Compound & Symmetry & Theory & Remark & Result \\
\hline
AlCrF$_6$ & R-3 & r2SCAN+U & - & unit cell volume (hexagonal axes) 268.8 Å³; number of atoms in the cell 24 \\
HfPbGe$_2$O$_8$ & Pmmm & DFT (PBEsol) & - & unit cell volume 135.9 Å³; number of atoms in the cell 12 \\
C$_{10}$H$_9$ClN$_2$O & P-1 & r2SCAN+D3(BJ) & doubtful: the cell isn't fully relaxed & unit cell volume 448.2 Å³; number of atoms in the cell 46; volume per atom 9.743 Å³ \\
MgGa$_{12}$ & Im-3 & DFT (PBEsol) & - & unit cell volume 464.2 Å³; number of formula units Z 2 \\
CuAlSnSe$_4$ & I-4 & r2SCAN+rVV10 & - & unit cell volume 343.8 Å³; number of formula units Z 2 \\
TaBi$_2$SbO$_{10}$ & P4mm & DFT (PBEsol) & - & unit cell volume (Z = 1) 290.7 Å³ \\
Ga3B2N5 & I-4m2 & LAK & - & unit cell volume 184.6 Å³; number of formula units Z 2; volume per atom 9.231 Å³ \\
Li$_2$SrAs$_2$ & I4/mmm & r2SCAN+rVV10 & - & unit cell volume (10 atoms) 202.3 Å³ \\
BaAuIn & P63/mmc & DFT (r2SCAN) & - & unit cell volume (Z = 2) 187.3 Å³ \\
Al$_4$N$_3$P & Cm & DFT (r2SCAN) & - & unit cell volume (16 atoms) 201.0 Å³ \\
YSc$_3$Al$_4$Ge$_4$ & Cm & r2SCAN-L & - & unit cell volume 442.3 Å³; number of formula units Z 2 \\
SnGeO2 & R-3m & DFT (PBE) & - & unit cell volume (hexagonal axes, 12 atoms) 179.7 Å³ \\
Cr2NiCu & P4/mmm & DFT (PBEsol) & - & unit cell volume 44.54 Å³; number of formula units Z 1 \\
PbRu$_2$TiO$_6$ & R3 & CHGNet 0.3.0 (machine-learned potential) & - & unit cell volume (hexagonal axes, 30 atoms) 362.7 Å³; volume per atom 12.09 Å³ \\
Co2AgCu2In & P3m1 & DFT (PBEsol) & - & unit cell volume (6 atoms) 79.76 Å³ \\
In$_2$Te$_5$ & C2/m & r2SCAN+rVV10 & - & unit cell volume 485.4 Å³; number of formula units Z 2 \\
trigonal Se & P3$_1$21 & r2SCAN+rVV10 & - & unit cell volume 80.61 Å³; number of atoms in the cell 3 \\
alpha-B & R-3m & DFT (r2SCAN) & - & unit cell volume (hexagonal axes) 260.3 Å³; number of atoms in the cell 36 \\
Mn$_4$FeNi$_5$ & C2/m & DFT (PBEsol) & - & unit cell volume 233.1 Å³; number of formula units Z 2 \\
cubic perovskite CsPbF$_3$ & - & DFT (PBE) & - & unit cell volume 117.9 Å³; number of formula units Z 1 \\
SrLaCuCoO$_5$ & Pmm2 & DFT (r2SCAN) & - & unit cell volume 113.1 Å³; number of atoms in the cell 9 \\
Ge$_2$Si & I-4m2 & DFT (PBEsol) & - & unit cell volume 263.2 Å³; number of atoms in the cell 12 \\
rutile-type ZnF$_2$ & - & DFT (r2SCAN) & - & unit cell volume (Z = 2) 69.24 Å³ \\
TlZnInI$_2$Br$_4$ & C2 & r2SCAN+D3(BJ)-ATM & - & unit cell volume 623.6 Å³; number of atoms in the cell 18 \\